Ti3TaNb2W3Al3 (Cmm2, #35)
functional: rev-vdW-DF2
remark: doubtful: it includes the strain energy of another functional's geometry
ΔH_mix relative to TiNbWAl (P4mm) and TiTaWAl (P4mm): 0.597 meV atom⁻¹